Task: estimate the r2SCAN+SOC result for ScFeC2 (space group Amm2).
Answer: MCA constant 0.17 MJ/m³ and E_MCA 0.045 meV per magnetic atom

Task: estimate the r2SCAN+SOC result for Cu₂MnGaTe₄ (space group I4̄2m, tetragonal).
Answer: MCA constant 0.23 MJ/m³, E_MCA 0.31 meV per magnetic atom, μ₀H_K 2.7 T, magnetic hardness parameter √(K/(μ₀M_s²)) 2.49, BH_max limit 9 kJ/m³ and spin part of the magnetisation 0.22 T